First-principles data

At the r²SCAN+rVV10 level, BaIn2Ge2 [P-3m1] shows a cell volume V of 140.3 Å³, a number of atoms in the cell of 5 and a volume per atom of 28.06 Å³.
At the r²SCAN level, Zr20Sn13 [P2/m] shows a unit cell volume of 750.8 Å³ and a number of formula units Z of 1.
At the r²SCAN+rVV10 level, Li3RhSi [R-3m] shows a unit cell volume (hexagonal axes) of 421.8 Å³, a number of atoms in the cell of 30 and a volume per atom of 14.06 Å³.
At the GGA-PBEsol level, Pt4GeSi [C2/m] shows a unit cell volume (12 atoms) of 190.3 Å³.